First-principles data

hexagonal Zn₂Ca (P6₃/mmc) was studied in r2SCAN meta-GGA, where its energy above the ground-state hull equals 21 meV per atom, its cohesive energy E_c equals 1.97 eV atom⁻¹, its D(E_F) equals 0.43 per eV per atom, its band value of the electronic specific heat coefficient equals 3.06 mJ/(mol K²) and its mass density equals 4.86 g/cm³.
monoclinic HfNpCa₂N₄ (P2/m) was studied in r2SCAN meta-GGA, where its energy above the ground-state hull equals 24 meV per atom, its cohesive energy E_c equals 5.90 eV atom⁻¹, its D(E_F) equals 0.07 per eV per atom, its band value of the electronic specific heat coefficient equals 1.36 mJ/(mol K²), its mass density equals 8.12 g/cm³ and its SOC-corrected formation energy equals -1.653 eV atom⁻¹.
Within r2SCAN meta-GGA, hexagonal SnIrEr (P6̄2m) (remark: 4f levels left out) is found to have an energy above the ground-state hull of 0.0 meV per atom, a D(E_F) of 0.60 per eV per atom, a band value of the electronic specific heat coefficient of 4.26 mJ/(mol K²), a mass density of 12.86 g/cm³ and a SOC-corrected formation energy of -0.945 eV atom⁻¹.
orthorhombic GaHf₄N₂ (Cmcm) was studied in r2SCAN meta-GGA, where its energy above the ground-state hull equals 51 meV per atom, its cohesive energy E_c equals 6.71 eV atom⁻¹, its D(E_F) equals 0.31 per eV per atom, its band value of the electronic specific heat coefficient equals 5.18 mJ/(mol K²), its mass density equals 12.89 g/cm³ and its SOC-corrected formation energy equals -1.304 eV atom⁻¹.